| Formula | Space group | Case | Method | Result |
|---|---|---|---|---|
| orthorhombic AgAl3Sc4 | Pmmm | - | r2SCAN | absorption of a small sphere in water (400 to 700 nm) 17 μm²/μm³; absorption of a small sphere in water (700 to 1350 nm) 4.4 μm²/μm³ |
| hexagonal CuLaO2 | P6_3/mmc | - | Slack's formula on r2SCAN's elastic constants | lattice thermal conductivity at 300 K by Slack's formula 1.3 W/(m K) |
| trigonal S4Se6Sn4Ti | P3m1 | +0.75% (0001) biaxial strain | SevenNet-l3i5+D3(BJ) (machine-learned potential) | lowest optical phonon at the zone centre (negative if imaginary) 13.95 cm⁻¹ |
| rhombohedral Ge2Nb2Ru3 | R3m | absolute temperature 300 K | r2SCAN | lattice thermal conductivity 13 W/(m K); isotopically pure lattice thermal conductivity 14 W/(m K); lattice thermal conductivity in 100 nm grains 8.9 W/(m K); lattice thermal diffusivity 5.4 mm²/s; isochoric heat capacity 2.43 MJ/(m³ K); heat capacity weighted anharmonic linewidth percent of frequency 0.45 |
| orthorhombic CaFe3O5 | Cmcm | - | r2SCAN+U | mean Bader charge (Ca) 1.57 e; mean Bader charge (Fe) 1.73 e; mean Bader charge (O) -1.35 e |
| K3PoF | Pm-3m | - | r2SCAN+rVV10 | mean Bader charge (K) 0.79 e; mean Bader charge (Po) -1.49 e; mean Bader charge (F) -0.88 e |
| MoCr2Ni9 | P4/mmm | - | r2SCAN | states at the Fermi level 0.86 per eV per atom |
| orthorhombic AlInO4Zn | Cmcm | In-on-Zn antisite defect | r2SCAN with HSE06 band edges | transition level above valence band (+1/0) 3.30 eV; transition level below conduction band (+1/0) 0.03 eV |